Calculated properties

[r²SCAN+U] BiCrGeO6 (space group P42nm): K0 = 204 GPa
[r2SCAN] Co1 Fe1 Zr1 (space group Imma): K0 = 146 GPa
[r2SCAN] Sc2Ru12P7 (space group P-6): K0 = 244 GPa
[r²SCAN+rVV10] Ca1 Ge1 N1 Sr2 (space group P4/mmm): K0 = 52 GPa
[r2SCAN] Ca2 Ir1 La1 Sr1 (space group P4/mmm): K0 = 35 GPa
[r²SCAN+rVV10] B6O (space group R-3m): K0 = 238 GPa; vs expt.: bulk modulus = 181 GPa
[PBEsol] Ag2 S2 Si1 Te2 Zn1 (space group C2): K0 = 56 GPa
[r2SCAN] Ti4Pd2Zn5 (space group P2/m): K0 = 120 GPa
[r2SCAN] V3 W5 (space group Im3̄m): K0 = 277 GPa
[r2SCAN] Mo1 Nb2 Ta1 Ti1 (space group P2₁/m): K0 = 184 GPa
[PET-OMAD-S (machine-learned potential)] Ga2 Se1 Te3 Zn1 (space group C2): K0 = 34 GPa
[PET-OMat-S (machine-learned potential)] Ti2CoNiGe2 (space group Pmc21), on the lattice of Ti2CoIrGe2: K0 = 123 GPa
[r²SCAN+rVV10] La6 P1 S2 Te3 (space group C2/m): K0 = 70 GPa
[r2SCAN] Hf3Ga2N (space group P4132): K0 = 161 GPa
[r2SCAN] O1 Sc2 Si1 Sn1 Y2 (space group P4/nmm): K0 = 68 GPa
[r2SCAN] Co5 Sb1 Y12 (space group Immm): K0 = 57 GPa
[r2SCAN] Au1 In3 Y1 (space group I4mm): K0 = 71 GPa
[PBEsol] C1 Mn6 N1 Zn2 (space group Fm3̄m): K0 = 219 GPa
[r2SCAN] Y5Rh2Au (space group I4/mcm): K0 = 74 GPa
[r²SCAN+rVV10] As1 Nb1 Te1 (space group Immm): K0 = 101 GPa
[PET-OMat-S (machine-learned potential)] Fe3 Mn1 (space group P2/m): K0 = 172 GPa
[r2SCAN] K1 Sb1 Se2 (space group P4/mbm): K0 = 21 GPa
[r2SCAN] Mn1 S6 Ti3 (space group R3̄): K0 = 57 GPa
[r2SCAN] inverse spinel MgGa₂O₄ (space group P4₁22): K0 = 198 GPa; vs expt.: MgGa2O4 (spinel, Fd-3m): bulk modulus = 192 GPa (single crystal, 298 K, derived from measured elastic stiffnesses)
[r2SCAN] Ge2 Pd8 Te1 (space group C2/m): K0 = 141 GPa
[r2SCAN] Al1 C2 Ge1 Hf4 (space group P6̄m2): K0 = 154 GPa
[r²SCAN+U] Mg1 Mo1 O12 P3 Ti1 (space group R3c): K0 = 129 GPa
[PBEsol] TiSnS4 (space group P2221): K0 = 14 GPa
[r2SCAN] Fe3 Ga1 Si2 (space group P6/mmm): K0 = 150 GPa
[r²SCAN+rVV10] Bi2 La4 Sn1 Te1 (space group I4̄m2): K0 = 54 GPa
[r2SCAN] B2 Nb2 Ru1 (space group P4/mnc): K0 = 283 GPa
[r2SCAN] BaAuIn2Al (space group I4mm): K0 = 56 GPa